First-principles data

Mg(OH)F(101) slab (space group #62), H termination above F by r2SCAN -> filled surface states above valence top 0.48 eV, empty surface states below conduction bottom 0.49 eV, tensile surface stress averaged over directions 0.2 N/m
SrZnTeO5 (space group C2/c), (110) surface, ending in SrO over Zn by r2SCAN -> filled surface states above valence top 0.21 eV, tensile surface stress averaged over directions 0.7 N/m
Ba3Mn2O8 (space group R-3m), (01-12) surface, ending in O over Ba by r2SCAN+U -> filled surface states above valence top 0.40 eV, empty surface states below conduction bottom 0.15 eV, tensile surface stress averaged over directions 1.0 N/m
quartz-type BAsO4(10-10) slab, O termination above half a plane of O, B (out of BAs), As (out of BAs), half a plane of O, O and O by r2SCAN -> filled surface states above valence top 1.18 eV, tensile surface stress averaged over directions -0.4 N/m
rock-salt NaH(100) slab, NaH termination above NaH by r2SCAN -> filled surface states above valence top 0.18 eV, tensile surface stress averaged over directions 0.5 N/m
LiNO3(10-14) slab (space group #167), O termination above LiNO by r2SCAN -> filled surface states above valence top 0.33 eV, tensile surface stress averaged over directions 0.6 N/m
LuWO4(010) slab (space group #13), 2 O termination above Lu by r2SCAN+U -> filled surface states above valence top 0.54 eV, tensile surface stress averaged over directions 1.4 N/m
YPSe3S(011) slab (space group #2), Se termination above S by r2SCAN+rVV10 -> filled surface states above valence top 0.17 eV, tensile surface stress averaged over directions -0.7 N/m
C4H6DyFO6 (space group C2/m), (11-1) surface, ending in half a plane of H4O2 over H by r2SCAN+rVV10 (remark: 4f levels left out) -> filled surface states above valence top 0.35 eV, tensile surface stress averaged over directions 0.7 N/m
β-cryolite (Na3AlF6) (space group #71), (001) facet, NaF termination above NaAlF4 by r2SCAN -> filled surface states above valence top 0.32 eV, tensile surface stress averaged over directions 0.0 N/m
β-Ni2P2O7(11-1) slab, 2 O termination above P by r2SCAN+U -> filled surface states above valence top 0.66 eV, empty surface states below conduction bottom 0.50 eV, tensile surface stress averaged over directions 0.8 N/m
Ag2MgF8(010) slab (space group #14), F termination above half a plane of F, AgF, half a plane of F and Mg by r2SCAN -> filled surface states above valence top 0.38 eV, tensile surface stress averaged over directions -0.2 N/m
Cs(C2HO4)(C2H2O4)·2H2O(10-1) slab (space group #2), O termination above 2 H by r2SCAN+rVV10 -> filled surface states above valence top 0.20 eV, tensile surface stress averaged over directions 0.1 N/m
Sb3AsS6(010) slab (space group #26), S termination above As, S, S and Sb by r2SCAN+rVV10 -> filled surface states above valence top 0.19 eV, tensile surface stress averaged over directions 0.6 N/m
Sr2PdO3(110) slab (space group #71), half a plane of O termination above Sr2PdO2 by r2SCAN -> filled surface states above valence top 0.16 eV, empty surface states below conduction bottom 0.28 eV, tensile surface stress averaged over directions 0.2 N/m
SrCuTeF(101) slab (space group #129), Te termination above CuF by r2SCAN -> filled surface states above valence top 0.37 eV, tensile surface stress averaged over directions 0.4 N/m
Ba5(PO4)3F (space group P63/m), (11-20) surface, ending in half a plane of Ba4F2 over O by r2SCAN -> filled surface states above valence top 0.36 eV, tensile surface stress averaged over directions 0.6 N/m
C4H4N4O2Zn(11-1) slab (space group #14), half a plane of O2H2 termination above N by r2SCAN+rVV10 -> filled surface states above valence top 0.63 eV, tensile surface stress averaged over directions -0.1 N/m
RbCrV2O7(11-2) slab (space group #13), half a plane of O termination above half a plane of O and O by r2SCAN+U -> filled surface states above valence top 0.36 eV, tensile surface stress averaged over directions 0.7 N/m
Ba3Sn2(001) slab (space group #96), Ba termination above Sn by r2SCAN -> filled surface states above valence top 0.14 eV, empty surface states below conduction bottom 0.26 eV, tensile surface stress averaged over directions 0.2 N/m
MgCrF6(10-11) slab (space group #148), half a plane of Mg termination above F by r2SCAN+U -> filled surface states above valence top 0.46 eV, tensile surface stress averaged over directions -0.7 N/m
Lu2Si2O7(001) slab (space group #96), half a plane of Lu2Si2O2 termination above O, O, O, O, O, Lu2Si2O2, O, O, O, O, O, Lu2Si2O2, O, O, O, O, O and Lu2Si2O2 by r2SCAN -> filled surface states above valence top 0.47 eV, empty surface states below conduction bottom 0.67 eV, tensile surface stress averaged over directions -1.8 N/m
Ba2ZnO3(001) slab (space group #15), O termination above Ba by r2SCAN -> filled surface states above valence top 0.22 eV, empty surface states below conduction bottom 0.33 eV, tensile surface stress averaged over directions 0.9 N/m
alpha-SrTa2O6(201) slab, 2 O termination above SrO2 by r2SCAN -> filled surface states above valence top 0.50 eV, tensile surface stress averaged over directions 1.2 N/m
Bi3TaO7(010) slab (space group #20), O (out of 4 O) termination above 2 Bi, 3 O (out of 4 O) and 2 O by r2SCAN -> filled surface states above valence top 0.18 eV, empty surface states below conduction bottom 0.43 eV, tensile surface stress averaged over directions 0.3 N/m
thorianite (ThO2), (331) facet, O termination above Th by r2SCAN -> filled surface states above valence top 0.16 eV, empty surface states below conduction bottom 0.51 eV, tensile surface stress averaged over directions 1.8 N/m
Gd3AlO6(110) slab (space group #36), O termination above Gd, O and Al by r2SCAN -> filled surface states above valence top 0.18 eV, empty surface states below conduction bottom 0.64 eV, tensile surface stress averaged over directions 0.2 N/m
CoSO4 (space group Pnma), (100) surface, ending in O over S and 3 O by r2SCAN+U -> filled surface states above valence top 0.68 eV, tensile surface stress averaged over directions 0.7 N/m
BaSiO3(100) slab (space group #19), SiO termination above Ba2O4 by r2SCAN -> filled surface states above valence top 1.30 eV, tensile surface stress averaged over directions -0.6 N/m